DFT results

r²SCAN predicts that Ca2MgPd in P4/mmm has a mean Ca Bader volume of 15.8 Å^3, a mean Mg Bader volume of 38.2 Å^3 and a mean Pd Bader volume of 35.3 Å^3.

r²SCAN gives BNPdSr in P4/nmm a real permittivity ε′ at 633 nm of 7.0 and an imaginary permittivity ε″ at 633 nm of 5.7.